First-principles data

## Fe5CoPt2 [I4/mmm], neutral platinum on the cobalt site (Pt_Co), calculated in a cell of 32 atoms
DFT (PBEsol) results
mean radial displacement of the defect's first coordination shell (positive outward): 0.056 Å
maximum change in position of a host atom: 0.082 Å

## ordered Hg0.2Zn0.8S0.6Se0.4 [Imm2], neutral missing zinc atom (v_Zn) (site 4 of 4), calculated in a cell of 30 atoms
DFT (r2SCAN) results
mean radial displacement of the defect's first coordination shell (positive outward): -0.045 Å
maximum change in position of a host atom: 0.117 Å

## TiTa5Nb2 [I4/mmm], neutral Ta-on-Nb antisite, 32-atom cell
DFT (r2SCAN) results
mean radial displacement of the defect's first coordination shell (positive outward): 0.011 Å
maximum change in position of a host atom: 0.032 Å

## Ag3As2O8 [P-1], neutral missing silver atom (v_Ag) (5-fold site), calculated in a cell of 26 atoms
DFT (r2SCAN) results
mean radial displacement of the defect's first coordination shell (positive outward): 0.167 Å
maximum change in position of a host atom: 0.501 Å

## YSc3Al2N6 [C2/m], neutral missing nitrogen atom (v_N) (next to 3 Al, 2 Sc and 1 Y), calculated in a cell of 36 atoms
DFT (r2SCAN) results
mean radial displacement of the defect's first coordination shell (positive outward): 0.098 Å
maximum change in position of a host atom: 0.167 Å

## Sr2AlO3H [I4mm], neutral Al vacancy, 35-atom cell
DFT (r2SCAN) results
mean radial displacement of the defect's first coordination shell (positive outward): 0.233 Å
maximum change in position of a host atom: 0.275 Å

## TaW3S5Se3 [P1], neutral Se vacancy (site 1 of 3), 24-atom cell
r2SCAN+D3(BJ) results
mean radial displacement of the defect's first coordination shell (positive outward): -0.059 Å
maximum change in position of a host atom: 0.085 Å

## MgZn6S6Se [R3m], neutral missing zinc atom (v_Zn) (site 6 of 6), calculated in a cell of 42 atoms
DFT (r2SCAN) results
mean radial displacement of the defect's first coordination shell (positive outward): 0.021 Å
maximum change in position of a host atom: 0.106 Å

## WMn2 [Fd-3m], neutral W vacancy, 24-atom cell
DFT (r2SCAN) results
mean radial displacement of the defect's first coordination shell (positive outward): -0.046 Å
maximum change in position of a host atom: 0.063 Å

## ScHf2TaC4 [P2/m], neutral Hf vacancy (site 1 of 2), 32-atom cell
DFT (r2SCAN) results
mean radial displacement of the defect's first coordination shell (positive outward): 0.125 Å
maximum change in position of a host atom: 0.144 Å

## Zr2InC [R-3m], neutral missing indium atom (v_In), calculated in a cell of 52 atoms
DFT (r2SCAN) results
mean radial displacement of the defect's first coordination shell (positive outward): -0.021 Å
maximum change in position of a host atom: 0.064 Å

## La2AgCu4Ge3 [P-4m2], neutral germanium on the copper site (Ge_Cu) (site 2 of 3), calculated in a cell of 30 atoms
DFT (r2SCAN) results
mean radial displacement of the defect's first coordination shell (positive outward): 0.098 Å
maximum change in position of a host atom: 0.100 Å

## lutetium(III) phosphate (LuPO4) [I41/a], neutral missing oxygen atom (v_O), calculated in a cell of 24 atoms
DFT (r2SCAN) results
mean radial displacement of the defect's first coordination shell (positive outward): -0.159 Å
maximum change in position of a host atom: 0.161 Å

## Nb3WS8 [Cm], neutral missing sulfur atom (v_S) (site 7 of 8), calculated in a cell of 36 atoms
rVV10 results
mean radial displacement of the defect's first coordination shell (positive outward): 0.204 Å
maximum change in position of a host atom: 0.561 Å

## Ca5Sn3H [Fmmm], neutral missing calcium atom (v_Ca) (4-fold site), calculated in a cell of 36 atoms
DFT (r2SCAN) results
mean radial displacement of the defect's first coordination shell (positive outward): -0.045 Å
maximum change in position of a host atom: 0.195 Å

## Zr3W3Al2C4 [P-3m1], neutral missing aluminum atom (v_Al), calculated in a cell of 48 atoms
DFT (r2SCAN) results
mean radial displacement of the defect's first coordination shell (positive outward): -0.004 Å
maximum change in position of a host atom: 0.045 Å

## Ag2HgSnS3Te [Cm], neutral missing tin atom (v_Sn), calculated in a cell of 32 atoms
hybrid DFT (HSE06) results
mean radial displacement of the defect's first coordination shell (positive outward): -0.726 Å
maximum change in position of a host atom: 2.535 Å

## Ga3AlN3P [P3m1], neutral missing nitrogen atom (v_N) (site 2 of 6), calculated in a cell of 48 atoms
DFT (r2SCAN) results
mean radial displacement of the defect's first coordination shell (positive outward): 0.038 Å
maximum change in position of a host atom: 0.145 Å

## LaIrZn [Pnma], neutral lanthanum on the iridium site (La_Ir), calculated in a cell of 24 atoms
DFT (r2SCAN) results
mean radial displacement of the defect's first coordination shell (positive outward): 0.208 Å
maximum change in position of a host atom: 0.347 Å

## BaTa5O8 [P4/m], neutral missing oxygen atom (v_O) (site 2 of 2), calculated in a cell of 28 atoms
DFT (r2SCAN) results
mean radial displacement of the defect's first coordination shell (positive outward): -0.011 Å
maximum change in position of a host atom: 0.045 Å

## Y3TaPt12 [P4/mmm], neutral tantalum on the yttrium site (Ta_Y) (site 2 of 2), calculated in a cell of 32 atoms
DFT (r2SCAN) results
mean radial displacement of the defect's first coordination shell (positive outward): -0.068 Å
maximum change in position of a host atom: 0.116 Å

## Pt6AgSn [P4/mmm], neutral missing platinum atom (v_Pt) (next to 4 Ag and 8 Pt), calculated in a cell of 32 atoms
DFT (r2SCAN) results
mean radial displacement of the defect's first coordination shell (positive outward): -0.040 Å
maximum change in position of a host atom: 0.156 Å

## Ca3Sb2S4Te2 [C2/m], neutral Te-on-Ca antisite (site 2 of 2), 33-atom cell
r2SCAN+D3(BJ) results
mean radial displacement of the defect's first coordination shell (positive outward): 0.103 Å
maximum change in position of a host atom: 0.637 Å

## MgY2Ag [Fm-3m], neutral missing silver atom (v_Ag), calculated in a cell of 32 atoms
DFT (r2SCAN) results
mean radial displacement of the defect's first coordination shell (positive outward): -0.015 Å
maximum change in position of a host atom: 0.033 Å